crystal & space group & case & theory & remark & result & lab value \\
\hline
Rb3MoF6 & P21/c & - & r²SCAN+U & - & net magnetic moment μ 0.30 Bohr magnetons per atom & - \\
Ag7Te & Fm-3m & - & DFT (r2SCAN) & metallic, and in good metals electrons carry most of the heat & K/μ 4.60; longitudinal wave speed cL 3.38 km/s; shear wave velocity 1.39 km/s; average elastic wave velocity vm 1.57 km/s; θ_Debye 176 K; minimum lattice contribution to the thermal conductivity 0.48 W/mK & - \\
Ta2Te3(20-1)/SrWO4(101) interface & - & - & r²SCAN+rVV10 & this method failed a lab check: work of separation & ideal work of separation 0.32 J/m^2 & - \\
CdSc4C2S & P-6m2 & - & DFT (r2SCAN) & - & ΔHf -1.07 eV/atom & - \\
GaSn2Sb & Pmm2 & - & r²SCAN+rVV10 & - & ΔHf -0.08 eV/atom & - \\
KGd2Ru8Si4As4 & P4/mmm & - & DFT (r2SCAN) & - & ΔHf -0.67 eV/atom & - \\
Li4TaNb3O12 & R3 & F on O's site, site 9b at 0.01 0.38 0.47 & hybrid DFT (HSE06) & further charges may be stable & zero-phonon line for hole capture in charge state 0 4.31 eV; Franck–Condon shift for hole capture at charge 0 0.96 eV; average phonon energy for hole capture in charge state 0 89 meV; S (Huang–Rhys, lower bound) for h⁺ capture at q = 0 10.8; classical hole capture barrier (q = 0) 2.92 eV; peak emission energy Eem for hole capture at charge 0 (if radiative) 3.35 eV & - \\
AgTa2O6 & P4/mmm & - & DFT (r2SCAN) & - & reflectance (λ = 450 nm) 13 %; reflectance (λ = 550 nm) 10 %; reflectance (λ = 633 nm) 12 %; reflectance (λ = 650 nm) 11 % & - \\
LiAlB2O5 & C2/c & 300 K & DFT (r2SCAN) & - & phonon frequency below which 50% of the heat is carried 60 cm^-1 & - \\
Si2H6Se & P43212 & - & r²SCAN+rVV10 & - & ΔHf -0.09 eV/atom & - \\
amorphous In0.18Sb0.06Se0.76 & - & - & r²SCAN+rVV10 & a learned potential made the glass; its conductivities tend to be high & Cahill-Pohl minimum thermal conductivity at 300 K 0.29 W/mK; Cahill-Pohl minimum thermal conductivity at high temperature 0.30 W/mK; longitudinal wave velocity 2.42 km/s; shear sound velocity 1.32 km/s & - \\
Sr2NiRhSn4 & Amm2 & - & DFT (r2SCAN) & - & ⟨q_Bader⟩(Sr) 1.35 e; ⟨q_Bader⟩(Ni) -0.63 e; ⟨q_Bader⟩(Rh) -1.10 e; ⟨q_Bader⟩(Sn) -0.24 e & - \\
PrOI & P4/nmm & CB electrons & hybrid DFT (HSE06) & - & largest ratio of power factor to scattering time at 300 K 31 ×10¹⁰ W/(m K² s); largest ratio of power factor to scattering time at 600 K 63 ×10¹⁰ W/(m K² s); largest ratio of power factor to scattering time at 900 K 87 ×10¹⁰ W/(m K² s) & - \\
ZnInAlTe4 & I-4 & - & r²SCAN and r²SCAN+rVV10 & - & highest linear electro-optical (Pockels) coefficient 5.43 pm/V; (n³r)_max 124 pm/V; maximum electro-optic figure of merit n³r/ε (ε along the field) 11.6 pm/V & - \\
YAu4Ga2Al & R-3m & - & DFT (r2SCAN) & - & Ga 4p orbital occupancy per atom 2.4; EF-referenced center of mass of the occupied Ga 4p partial DOS -3.66 eV; Al 3p orbital occupancy per atom 2.3; EF-referenced center of mass of the occupied Al 3p partial DOS -4.75 eV & - \\
Zr2CrSi2 & C2/m & - & DFT (r2SCAN) & - & stiffness matrix element C44 108 GPa; stiffness matrix element C55 95.3 GPa; stiffness matrix element C66 111 GPa; stiffness matrix element C15 -9.1 GPa; stiffness matrix element C25 -1.0 GPa; stiffness matrix element C35 8.2 GPa & - \\
KNbO3 & Amm2 & -2.4% biaxial strain in the (001) plane & DFT (PBEsol) & - & frequency of the lowest Γ-point optical mode (negative values denote imaginary frequencies) 175.9 cm^-1; relative permittivity εr (electronic contribution, averaged over directions) 5.413; orientationally averaged refractive index in the long-wavelength limit 2.327 & unstrained KNbO3 (Amm2): electronic permittivity = 4.5 (single crystal, at 1060 nm, square of refractive index at 1.06 um), refractive index = 2.2912 (single crystal, at 600 nm) \\
ScTaO4 & Cmmm & - & RPA@r²SCAN & - & ΔHf -3.39 eV/atom & - \\
TiNiPdCu & I-4m2 & - & DFT (r2SCAN) & - & volume per atom 12.9 Å^3/atom & - \\
LiHgSCl & R3m & - & r²SCAN+rVV10 shifted to the HSE06 gap & - & theoretical absorption onset relative to the band gap 0.00 eV; absorption threshold for vertical transitions at α = 10 μm⁻¹ 1.93 eV; coefficient of direct absorption for 589 nm light 15 per μm; ideal solar cell efficiency for a 0.5 μm thick absorber with direct absorption only 32.2 % & - \\
KCu6O8 & Pmmm & - & DFT (r2SCAN) & - & ρ 4.67 g/cm³; energy above the convex hull of competing phases 13 meV/atom; cohesive energy of the solid 3.94 eV/atom; DOS(EF) 0.23 per eV per atom & - \\
SrRh2Ga2 & Fddd & (111)-oriented surface & DFT (r2SCAN) & - & surface energy σ 1.09 J/m^2 & - \\
WPd9Zn2 & P4/mmm & - & DFT (r2SCAN) & - & reflectance (λ = 450 nm) 60 %; reflectance (λ = 550 nm) 63 %; reflectance (λ = 633 nm) 68 %; reflectance (λ = 650 nm) 69 % & - \\
Ir2SbAsTe2 & Pm & - & MACE-MPA-0 (machine-learned potential) & - & highest Γ-point phonon frequency of the simulation cell 217.5 cm^-1; excess enthalpy over a mechanical mixture of Pmn21 IrAsTe and Pmn21 IrSbTe 20.42 meV/atom & - \\
La4Pd12Ag & Im-3m & - & DFT (r2SCAN) & - & small-sphere absorption in water over the 400–700 nm range 11 μm²/μm³; small-sphere absorption in water over the 700–1350 nm range 4.6 μm²/μm³ & - \\
LiCa2CuO4 & P4/mmm & - & MACE-MPA-0 (machine-learned potential) & - & volume per atom 11.9 Å^3/atom & - \\
Sc2Pt2In & P4/mbm & - & DFT (r2SCAN) & - & plasma energy 3.79 eV; √⟨v_F²⟩ 4.51 ×10⁵ m/s; resistivity–mean free path product (ρλ) 17.1 ×10⁻¹⁶ Ω m²; minimum unscreened plasma frequency 3.39 eV; maximum plasma frequency 4.48 eV; figure of merit ρλ along the optimal transport axis 12.2 ×10⁻¹⁶ Ω m² & - \\
Sr3Mg & P4/mmm & - & DFT (r2SCAN) & - & ⟨q_Bader⟩(Sr) 0.57 e; ⟨q_Bader⟩(Mg) -1.71 e & - \\
Hg3ZnS4 & I-42m & (001)-oriented surface & DFT (r2SCAN) & - & surface energy σ 0.24 J/m^2 & - \\
HgSb2 & I4122 & - & DFT (PBEsol) & - & density of electronic states g(E) within roughly 0.2 eV on either side of the Fermi level 0.259 states/eV per atom & - \\
SrV2O5 & Pmmn & at 300 K & r²SCAN+U & - & κL ∥ a (within one 100 nm grain) 6.9 W/mK; lattice thermal conductivity along the b axis within a single 100 nm grain 4.8 W/mK; κL along c in a single 100 nm grain 3.2 W/mK & - \\
CaNiN & P4/mmm & - & DFT (r2SCAN) & - & density of electronic states g(E) within roughly 0.2 eV on either side of the Fermi level 0.480 states/eV per atom; mean carrier speed at the Fermi energy 4.773 10⁵ m/s; G_Hill 58.96 GPa; modulus of elasticity (Hill average) 149.9 GPa; c11 152.3 GPa; c12 61.89 GPa & - \\